Simulation summary

r²SCAN with HSE06 band edges run on zinc-blende GaAs in F-43m, silicon atom occupying an arsenic lattice site (Si_{As}), growth conditions most conducive to defect formation finished: defect formation energy E^f for a mid-gap Fermi level = 0.26 eV
r²SCAN+rVV10 with HSE06 band edges run on Ba2AgSb in Fm-3m, tin atom occupying an antimony lattice site (Sn_{Sb}), growth conditions most conducive to defect formation finished: defect formation energy E^f for a mid-gap Fermi level = 0.18 eV
r²SCAN with HSE06 band edges run on ZnZrNb2O8 in P2, lithium atom occupying a zinc lattice site (Li_{Zn}), growth conditions most conducive to defect formation finished: defect formation energy E^f for a mid-gap Fermi level = 0.34 eV
r²SCAN+rVV10 with HSE06 band edges run on Ba3P2Se8 in P2_1/c, lithium in an interstitial position (Li_{i}), growth conditions most conducive to defect formation (remark: further charges may be stable) finished: defect formation energy E^f for a mid-gap Fermi level = 0.44 eV
r²SCAN+rVV10 with HSE06 band edges run on ordered GaSb0.5As0.5 in I-42d, arsenic self-interstitial (As_{i}), growth conditions most conducive to defect formation (remark: further charges may be stable) finished: defect formation energy E^f for a mid-gap Fermi level = 3.31 eV
r²SCAN+rVV10 with HSE06 band edges run on In2TeSe4 in I4/m, nickel atom occupying a tellurium lattice site (Ni_{Te}), growth conditions most conducive to defect formation (remark: further charges may be stable) finished: defect formation energy E^f for a mid-gap Fermi level = 1.01 eV
r²SCAN with HSE06 band edges run on Ca3WO6 in R-3, samarium atom occupying a calcium lattice site (Sm_{Ca}), growth conditions most conducive to defect formation (remark: further charges may be stable) finished: defect formation energy E^f for a mid-gap Fermi level = -0.97 eV
r²SCAN with HSE06 band edges run on ordered Mg0.25Cd0.75O in Pmmm, magnesium vacancy (V_{Mg}), growth conditions most conducive to defect formation (remark: further charges may be stable) finished: defect formation energy E^f for a mid-gap Fermi level = 1.90 eV
r²SCAN with HSE06 band edges run on BaS2O7 in P-1, Ba vacancy, site 1h at 0.5 0.5 0.5, in the growth that favours it most (remark: further charges may be stable; From another starting structure this defect rearranged the whole cell, so a lower form exists, its energies are upper limits, and its levels may be wrong) finished: defect formation energy E^f for a mid-gap Fermi level = -0.17 eV
r²SCAN with HSE06 band edges run on ordered Ga0.5Al0.5N in P3m1, nitrogen self-interstitial (N_{i}), growth conditions most conducive to defect formation finished: defect formation energy E^f for a mid-gap Fermi level = 5.58 eV
r²SCAN+rVV10 with HSE06 band edges run on BaHgSe2 in Pmc2_1, lithium atom occupying a mercury lattice site (Li_{Hg}), Wyckoff position 2b at (0.5, 0.14, 0.51), most favourable chemical potential limit for the defect finished: defect formation energy E^f for a mid-gap Fermi level = 0.43 eV
r²SCAN with HSE06 band edges run on okayamalite (Ca2SiB2O7), boron on the silicon site (B_{Si}), growth conditions most conducive to defect formation (remark: further charges may be stable) finished: defect formation energy E^f for a mid-gap Fermi level = -0.52 eV
r²SCAN with HSE06 band edges run on Ca2Zr3O8 in C2/m, zirconium vacancy (V_{Zr}), Wyckoff 2a (0, 0, 0), at the chemical potential limit that most favors the defect finished: defect formation energy E^f for a mid-gap Fermi level = 3.55 eV
r²SCAN with HSE06 band edges run on AgZnPO4 in P21, interstitial Zn, in equilibrium with the phases into which the crystal would decompose (remark: further charges may be stable) finished: defect formation energy E^f for a mid-gap Fermi level = 2.49 eV
r²SCAN with HSE06 band edges run on Cu6TaNbSe8 in F-43m, nitrogen atom occupying a selenium lattice site (N_{Se}), at (0.12, 0.12, 0.12), Wyckoff 16e, for the growth condition that minimizes the defect's E_f (remark: further charges may be stable) finished: defect formation energy E^f for a mid-gap Fermi level = 2.18 eV
r²SCAN with HSE06 band edges run on NaCuZrS3 in Cmcm, sodium vacancy (V_{Na}), growth conditions most conducive to defect formation finished: defect formation energy E^f for a mid-gap Fermi level = 0.06 eV
r²SCAN+rVV10 with HSE06 band edges run on ordered Mg0.5Cd0.5Se in P-4m2, lithium atom occupying a cadmium lattice site (Li_{Cd}), growth conditions most conducive to defect formation (remark: further charges may be stable) finished: defect formation energy E^f for a mid-gap Fermi level = 0.40 eV
r²SCAN+rVV10 with HSE06 band edges run on BaAg2SnSe4 in I222, hydrogen in an interstitial position (H_{i}), growth conditions most conducive to defect formation finished: defect formation energy E^f for a mid-gap Fermi level = 1.32 eV
r²SCAN+rVV10 with HSE06 band edges run on W3Te2Se4 in P-6m2, selenium vacancy (V_{Se}), 2g position, fractional coordinates 0, 0, 0.25, growth environment where the defect forms most readily (remark: further charges may be stable) finished: defect formation energy E^f for a mid-gap Fermi level = 2.66 eV
r²SCAN+rVV10 with HSE06 band edges run on Sc2GeTe4 in C2/m, nitrogen atom occupying a tellurium lattice site (N_{Te}), Wyckoff position 4i (0.12, 0, 0.46), at the chemical potential limit that most favours the defect finished: defect formation energy E^f for a mid-gap Fermi level = 0.94 eV
r²SCAN with HSE06 band edges run on Li8Nb2O9 in P-1, Li vacancy, site 2i at 0.45 0.12 0.26, in the growth that favours it most finished: defect formation energy E^f for a mid-gap Fermi level = 0.86 eV
r²SCAN+rVV10 with HSE06 band edges run on W2MoSe6 in P-6m2, selenium vacancy (V_{Se}), 2h site at (1/3, 2/3, 0.41), under growth conditions most favorable to the defect (remark: further charges may be stable) finished: defect formation energy E^f for a mid-gap Fermi level = 2.21 eV
r²SCAN+rVV10 with HSE06 band edges run on ordered In0.5Al0.5Sb in P-4m2, antimony on the indium site (Sb_{In}), growth conditions most conducive to defect formation (remark: further charges may be stable) finished: defect formation energy E^f for a mid-gap Fermi level = 1.42 eV
r²SCAN+rVV10 with HSE06 band edges run on HgCd2S3 in Cmc2_1, sulfur on the cadmium site (S_{Cd}), growth conditions most conducive to defect formation (remark: further charges may be stable) finished: defect formation energy E^f for a mid-gap Fermi level = 1.79 eV
r²SCAN+rVV10 with HSE06 band edges run on Sb2S6O21 in P-1, N on O's site, site 2i at 0.38 0.09 0.09, in the growth that favours it most finished: defect formation energy E^f for a mid-gap Fermi level = 1.69 eV
r²SCAN with HSE06 band edges run on chalcopyrite MgSnP2, aluminum atom occupying a magnesium lattice site (Al_{Mg}), growth conditions most conducive to defect formation finished: defect formation energy E^f for a mid-gap Fermi level = 0.25 eV
r²SCAN with HSE06 band edges run on BaP8 in P-1, selenium atom occupying a phosphorus lattice site (Se_{P}), Wyckoff position 2i (0.1, 0.38, 0.67), at the chemical potential limit that most favours the defect finished: defect formation energy E^f for a mid-gap Fermi level = 1.52 eV
r²SCAN+rVV10 with HSE06 band edges run on 2H-MoS2, oxygen in an interstitial position (O_{i}), growth conditions most conducive to defect formation (remark: further charges may be stable) finished: defect formation energy E^f for a mid-gap Fermi level = 1.57 eV
r²SCAN with HSE06 band edges run on Bi2Si3O9 in P6_3/m, aluminum atom occupying a silicon lattice site (Al_{Si}), growth conditions most conducive to defect formation (remark: further charges may be stable) finished: defect formation energy E^f for a mid-gap Fermi level = 0.19 eV
r²SCAN+rVV10 with HSE06 band edges run on CdSnSbP in Cc, P on Sb's site, in the growth that favours it most finished: defect formation energy E^f for a mid-gap Fermi level = 0.13 eV
r²SCAN with HSE06 band edges run on La3InO6 in Cmc2_1, indium vacancy (V_{In}), growth conditions most conducive to defect formation (remark: further charges may be stable) finished: defect formation energy E^f for a mid-gap Fermi level = 1.79 eV
r²SCAN+rVV10 with HSE06 band edges run on InAsSe in Pnma, Se vacancy, in the growth that favours it most finished: defect formation energy E^f for a mid-gap Fermi level = 1.18 eV